Computed values

crystal & space group & theory & result \\
\hline
tetragonal Cu₃Au₄Al & I4/mmm, no. 139 & r2SCAN & energy above hull 0.0 meV/atom; cohesive energy 3.78 eV/atom; states at Fermi level 0.28 per eV per atom; unenhanced Sommerfeld coefficient 5.28 mJ/(mol K²); density 14.09 g/cm³; formation energy with spin-orbit coupling -0.173 eV/atom \\
hexagonal Ag₂Ga₆Al & P6̄m2, no. 187 & r2SCAN & energy above hull 130 meV/atom; cohesive energy 2.82 eV/atom; states at Fermi level 0.36 per eV per atom; unenhanced Sommerfeld coefficient 7.56 mJ/(mol K²); density 7.01 g/cm³ \\
orthorhombic K₂ZnO₂ & Ibam, no. 72 & r2SCAN & isochoric heat capacity (50 K) 31.0 J/(mol K); isochoric heat capacity (100 K) 65.5 J/(mol K); isochoric heat capacity (200 K) 98.5 J/(mol K); isochoric heat capacity (298 K) 111.0 J/(mol K); isochoric heat capacity (600 K) 121.0 J/(mol K); isochoric heat capacity (1000 K) 123.5 J/(mol K) \\
orthorhombic RbSm₂CuS₄ & Cmcm, no. 63 & r2SCAN & isochoric heat capacity (50 K) 65.6 J/(mol K); isochoric heat capacity (100 K) 127.2 J/(mol K); isochoric heat capacity (200 K) 173.6 J/(mol K); isochoric heat capacity (298 K) 187.2 J/(mol K); isochoric heat capacity (600 K) 196.0 J/(mol K); isochoric heat capacity (1000 K) 198.4 J/(mol K) \\